{"formula": "tetragonal Mg3HfZr12", "sg": "P4/mmm", "xc": "r²SCAN", "E_hull [meV/atom]": 57, "cohesive energy Ec [eV per atom]": 4.94, "electronic density of states at the Fermi level N(EF) [per eV per atom]": 1.06, "band-structure Sommerfeld coefficient γ_band [mJ/(mol K²)]": 39.8, "density [g/cc]": 6.16, "heat of formation with spin-orbit effects included [eV per atom]": 0.042}
{"formula": "Rh7Ir", "sg": "Fm-3m", "xc": "r²SCAN", "E_hull [meV/atom]": 3, "cohesive energy Ec [eV per atom]": 5.66, "electronic density of states at the Fermi level N(EF) [per eV per atom]": 1.22, "band-structure Sommerfeld coefficient γ_band [mJ/(mol K²)]": 23.04, "density [g/cc]": 13.75, "heat of formation with spin-orbit effects included [eV per atom]": -0.014}
{"formula": "orthorhombic Zr2ZnGa3", "sg": "Fmmm", "xc": "r²SCAN", "E_hull [meV/atom]": 48, "cohesive energy Ec [eV per atom]": 4.12, "electronic density of states at the Fermi level N(EF) [per eV per atom]": 0.28, "band-structure Sommerfeld coefficient γ_band [mJ/(mol K²)]": 3.96, "density [g/cc]": 7.34}
{"formula": "Rb2EuF4", "sg": "I4/mmm", "xc": "r²SCAN", "E_hull [meV/atom]": 70, "cohesive energy Ec [eV per atom]": 4.35, "electronic density of states at the Fermi level N(EF) [per eV per atom]": 0.42, "band-structure Sommerfeld coefficient γ_band [mJ/(mol K²)]": 6.93, "density [g/cc]": 4.19}
{"formula": "cubic HfFe4P12", "sg": "Im-3", "xc": "r²SCAN", "E_hull [meV/atom]": 86, "cohesive energy Ec [eV per atom]": 4.29, "electronic density of states at the Fermi level N(EF) [per eV per atom]": 0.05, "band-structure Sommerfeld coefficient γ_band [mJ/(mol K²)]": 2.0, "density [g/cc]": 5.60, "heat of formation with spin-orbit effects included [eV per atom]": -0.429}
{"formula": "triclinic Bi3O2(PO4)2", "sg": "P-1", "xc": "r²SCAN", "E_hull [meV/atom]": 84, "cohesive energy Ec [eV per atom]": 4.61, "electronic density of states at the Fermi level N(EF) [per eV per atom]": 0.25, "band-structure Sommerfeld coefficient γ_band [mJ/(mol K²)]": 9.0, "density [g/cc]": 6.81, "heat of formation with spin-orbit effects included [eV per atom]": -1.707}
{"formula": "tetragonal CoAuAl2", "sg": "P4/mmm", "xc": "r²SCAN", "E_hull [meV/atom]": 60, "cohesive energy Ec [eV per atom]": 4.25, "electronic density of states at the Fermi level N(EF) [per eV per atom]": 0.17, "band-structure Sommerfeld coefficient γ_band [mJ/(mol K²)]": 1.64, "density [g/cc]": 9.37, "heat of formation with spin-orbit effects included [eV per atom]": -0.427}
{"formula": "orthorhombic MgGa2", "sg": "Pbam", "xc": "r²SCAN", "E_hull [meV/atom]": 7, "cohesive energy Ec [eV per atom]": 2.61, "electronic density of states at the Fermi level N(EF) [per eV per atom]": 0.26, "band-structure Sommerfeld coefficient γ_band [mJ/(mol K²)]": 1.83, "density [g/cc]": 4.91}
{"formula": "orthorhombic Y11Ag4In9", "sg": "Cmmm", "xc": "r²SCAN", "E_hull [meV/atom]": 7, "cohesive energy Ec [eV per atom]": 3.81, "electronic density of states at the Fermi level N(EF) [per eV per atom]": 0.59, "band-structure Sommerfeld coefficient γ_band [mJ/(mol K²)]": 33.4, "density [g/cc]": 6.68}
{"formula": "monoclinic PuWB3", "sg": "P21/m", "xc": "r²SCAN", "E_hull [meV/atom]": 0.0, "cohesive energy Ec [eV per atom]": 6.48, "electronic density of states at the Fermi level N(EF) [per eV per atom]": 0.41, "band-structure Sommerfeld coefficient γ_band [mJ/(mol K²)]": 4.80, "density [g/cc]": 13.35, "heat of formation with spin-orbit effects included [eV per atom]": -0.538}
{"formula": "orthorhombic FeCoB2", "sg": "Pmc21", "xc": "r²SCAN", "E_hull [meV/atom]": 41, "electronic density of states at the Fermi level N(EF) [per eV per atom]": 0.32, "band-structure Sommerfeld coefficient γ_band [mJ/(mol K²)]": 3.00, "density [g/cc]": 7.27}
{"formula": "LaRe2Si2", "sg": "Imma", "xc": "r²SCAN", "E_hull [meV/atom]": 0.0, "cohesive energy Ec [eV per atom]": 6.26, "electronic density of states at the Fermi level N(EF) [per eV per atom]": 0.31, "band-structure Sommerfeld coefficient γ_band [mJ/(mol K²)]": 3.70, "density [g/cc]": 10.17, "heat of formation with spin-orbit effects included [eV per atom]": -0.569, "lab value": "density = 10.42 g/cm³ (single crystal, X-ray density, X-ray diffraction)"}